Computed values

HSE06 gives Fe6NO [R-3] (remark: doubtful) a unit cell volume (hexagonal axes) of 275.5 Å³, a number of atoms in the cell of 24 and a volume per atom of 11.48 Å³.
rev-vdW-DF2 gives CNbSnV [P-6m2] a conventional cell volume of 116.7 Å³ and a number of atoms in the cell of 8.
GGA-PBE gives C3Ge2Si4Sn [Imm2] a cell volume V (Z = 2) of 308.5 Å³.
PET-OMat-S (machine-learned potential) predicts that AlC4Cr6Si [P-6m2] has a unit cell volume (Z = 1) of 121.1 Å³.
GGA-PBEsol gives Lu4O4S3 [Amm2] a unit cell volume (Z = 2) of 341.5 Å³ and a volume per atom of 15.52 Å³.
GGA-PBEsol gives BeCd2Se4Zn [R3m] a volume of the unit cell (hexagonal axes, Z = 3) of 569.3 Å³ and a volume per atom of 23.72 Å³.
PBE0 gives gold(III) chloride [P21/c] a volume of the conventional unit cell of 538.7 Å³, a number of formula units Z of 4 and a volume per atom of 33.67 Å³.
PET-OMat-S (machine-learned potential) gives antiperovskite AlCGd3 a conventional cell volume of 120.2 Å³ and a number of atoms in the cell of 5.
r²SCAN predicts that Au2Zr [I4/mmm] has a volume of the conventional unit cell of 112.6 Å³ and a number of formula units Z of 2.
r²SCAN gives AlScZn [P63mc] a cell volume V of 107.3 Å³ and a number of atoms in the cell of 6.
r²SCAN gives monoclinic scandium oxyfluoride a volume of the conventional unit cell (Z = 4) of 137.2 Å³.
r²SCAN predicts that PtSmSn [P-62m] has a conventional cell volume (9 atoms) of 201.4 Å³.
PET-OMAD-S (machine-learned potential) predicts that Hg6S2SeTe3 [Pmmm] has a unit cell volume of 290.8 Å³ and a number of atoms in the cell of 12.
r²SCAN predicts that Co3PdSc2 [P63/mmc] has a unit cell volume of 176.4 Å³ and a number of formula units Z of 2.
GGA-PBEsol predicts that MnFePt3Ni3 [P-4m2] has a volume of the unit cell of 101.5 Å³, a number of formula units Z of 1 and a volume per atom of 12.69 Å³.
PET-OMat-S (machine-learned potential) gives Mn2PRh3 [P-3m1] a volume of the unit cell (Z = 1) of 81.84 Å³.
HISS gives Cu2Ga2Ge [P-3m1] a unit cell volume of 78.62 Å³ and a number of atoms in the cell of 5.
r²SCAN gives C3Ge4NbSi6 [R3m] a conventional cell volume (hexagonal axes, Z = 3) of 697.3 Å³.
r²SCAN gives IrMgPtSc [F-43m] a conventional cell volume of 256.3 Å³ and a number of atoms in the cell of 16.
GGA-PBE gives CrN3Zr2 [I4/mmm] a conventional cell volume (Z = 2) of 136.6 Å³.
HSE06 predicts that Al4CoIrNi2 [I4mm] has a unit-cell volume (16 atoms) of 193.5 Å³.
r²SCAN gives O3Sr2Zn [P-3m1] a unit cell volume (Z = 1) of 86.39 Å³.
r²SCAN gives tungsten trioxide [Pnma] a unit cell volume (16 atoms) of 208.6 Å³.
GGA-PBEsol gives Li2S2SeSi [Imm2] a unit cell volume (Z = 2) of 242.3 Å³.
GGA-PBEsol predicts that O8Si3Sn [P-4m2] has a volume of the conventional unit cell of 234.7 Å³ and a number of formula units Z of 1.
HSE12s predicts that BaCaAg4Sn4 [Cmmm] has a cell volume of 524.1 Å³ and a number of atoms in the cell of 20.
GGA-PBEsol gives CMoNZr [P-3m1] a unit cell volume of 90.76 Å³, a number of formula units Z of 2 and a volume per atom of 11.34 Å³.
LDA predicts that Sc4Se3Te3 [Cm] has a cell volume of 458.7 Å³ and a number of formula units Z of 2.
r2SCAN+D4 gives wurtzite cadmium selenide [P63mc] a volume of the unit cell (Z = 2) of 114.7 Å³.
SOGGA predicts that Ni5V [F-43m] has a cell volume of 261.2 Å³ and a number of formula units Z of 4.
r2SCAN+rVV10 predicts that Ba6Bi3O [Cmc21] has a unit cell volume (40 atoms) of 1815 Å³.
r²SCAN gives Ca2In [Pnma] a volume of the unit cell (Z = 4) of 385.4 Å³ and a volume per atom of 32.12 Å³.